First-principles data

Co<sub>3</sub>InSnS<sub>2</sub> (#166), P<sub>S</sub>, at the allowed chemical potentials that minimize its formation energy by r2SCAN with HSE06 band edges -> ΔH<sub>f</sub> (E<sub>F</sub> = E<sub>VBM</sub> + E<sub>g</sub>/2) 0.95 eV
Ca<sub>2</sub>MgBi<sub>2</sub> (#36), at 300 kelvin by r2SCAN+rVV10 -> lattice thermal conductivity along the a axis 1.6 W/(m K), phonon thermal conductivity along b 1.1 W/(m K), lattice thermal conductivity along the c axis 0.87 W/(m K)